Calculated properties

When CsMgSbTe3 [P21/m] is calculated with r2SCAN+rVV10, the E_hull is 18 meV atom⁻¹, the atomisation energy per atom is 2.93 eV atom⁻¹, the calculated density is 4.70 g cm⁻³ and the ΔE_f with SOC is -0.769 eV atom⁻¹.